compound & space group & functional & remark & bulk modulus divided by modulus of rigidity & longitudinal acoustic velocity [km/s] & shear wave velocity [km/s] & average elastic wave velocity v_m [km/s] & Θ_D [K] & minimum phonon thermal conductivity [W m-1 K-1] \\
\hline
LuAuSi & P-6m2 & r2SCAN & metallic, and in good metals electrons carry most of the heat & 1.65 & 4.25 & 2.46 & 2.73 & 305 & 0.72 \\
CaBi2O6 & P42/mnm & r2SCAN & - & 2.18 & 5.29 & 2.82 & 3.15 & 388 & 1.0 \\